First-principles data

With r²SCAN, we obtain for RbNd2CuS4 (space group No. 63) a volume of the conventional unit cell of 809.9 Å³, a number of atoms in the cell of 32 and a volume per atom of 25.31 Å³. Calculations on cubic barium plumbate with MACE-MPA-0 (machine-learned potential) yield a volume of the conventional unit cell of 82.40 Å³ and a number of atoms in the cell of 5. Calculations on ZrOSe (space group P4/nmm) with SevenNet-0 (machine-learned potential) yield a volume of the conventional unit cell of 92.26 Å³ and a number of formula units Z of 2. With PBE+D3, we obtain for smithsonite (ZnCO3) (space group R-3c) a volume of the conventional unit cell (hexagonal axes) of 287.4 Å³ and a number of formula units Z of 6. Calculations on Sc2(SO3)3 (space group No. 176) with r²SCAN yield a volume of the conventional unit cell (28 atoms) of 429.0 Å³. With PET-OMat-S (machine-learned potential), we obtain for W2CoB2 (space group Immm) a volume of the conventional unit cell (10 atoms) of 103.3 Å³ and a volume per atom of 10.33 Å³. Calculations on Ag4CaAs2 (space group No. 166) with HSE12s+SOC yield a volume of the conventional unit cell (hexagonal axes) of 424.6 Å³, a number of formula units Z of 3 and a volume per atom of 20.22 Å³. Calculations on RuPdGe2Si2 (space group No. 166) with r²SCAN yield a volume of the conventional unit cell (hexagonal axes, 18 atoms) of 294.8 Å³ and a volume per atom of 16.38 Å³. Calculations on rhodium sesquisulfide (space group No. 167) with GGA-PBEsol yield a volume of the conventional unit cell (hexagonal axes) of 482.0 Å³ and a number of atoms in the cell of 30. With PBE+U, we obtain for CdMgF4 (space group No. 65) a volume of the conventional unit cell (12 atoms) of 163.9 Å³. With r2SCAN+rVV10, we obtain for Sb2Te2S (space group No. 166) a volume of the conventional unit cell (hexagonal axes, 15 atoms) of 449.5 Å³. With r²SCAN, we obtain for Hf4Sb3AsBi4 (space group I4mm) a volume of the conventional unit cell of 613.0 Å³ and a number of formula units Z of 2. With HSE, we obtain for GaAl2BP4 (space group No. 6) a volume of the conventional unit cell (Z = 1) of 144.0 Å³. With GGA-PBEsol, we obtain for La2Ag3Ga5 (space group No. 115) a volume of the conventional unit cell of 201.3 Å³ and a number of formula units Z of 1. Calculations on MgCdPd4Ga2 (space group No. 123) with r2SCAN+rVV10 yield a volume of the conventional unit cell (8 atoms) of 120.9 Å³. Calculations on KV2S2O (space group No. 123) with PET-OMat-S (machine-learned potential) yield a volume of the conventional unit cell (Z = 1) of 114.9 Å³ and a volume per atom of 19.15 Å³. Calculations on LiCoFeO3 (space group No. 5) with GGA-PBEsol (remark: doubtful: it relaxed to a cell whose proportions differ from the given one's by over 8%) yield a volume of the conventional unit cell (Z = 4) of 204.5 Å³ and a volume per atom of 8.521 Å³. Calculations on RbMnAs (space group No. 129) with r²SCAN yield a volume of the conventional unit cell (Z = 2) of 161.0 Å³ and a volume per atom of 26.83 Å³. With r2SCAN+rVV10, we obtain for GeTeSe (space group No. 216) a volume of the conventional unit cell (48 atoms) of 1214 Å³. With PET-OMAD-S (machine-learned potential), we obtain for Al3BAs4 (space group No. 160) a volume of the conventional unit cell (hexagonal axes) of 494.5 Å³ and a number of atoms in the cell of 24. With GGA-PBEsol, we obtain for Ti3NbRu2 (space group No. 123) a volume of the conventional unit cell of 90.14 Å³ and a number of atoms in the cell of 6. With SevenNet-l3i5 (machine-learned potential), we obtain for SrLa2HfO6 (space group No. 148) a volume of the conventional unit cell (hexagonal axes) of 488.0 Å³ and a number of atoms in the cell of 30. With PET-OMAD-S (machine-learned potential), we obtain for HgSnBi2 (space group No. 225) a volume of the conventional unit cell (16 atoms) of 435.9 Å³. With PET-OMAD-S (machine-learned potential), we obtain for PdTeSe (space group No. 198) a volume of the conventional unit cell (12 atoms) of 258.0 Å³.